Calculated properties

Task: estimate the HSE06 with spin–orbit coupling result for SiSn (Sn content 6.25%)/SiGe (Ge content 15.625%) on Si0.75Ge0.25(001).
Answer: electron barrier from the first layer into the second -0.011 eV, hole barrier from the first layer into the second 0.053 eV, computed first layer's gap 0.967 eV and computed second layer's gap 1.009 eV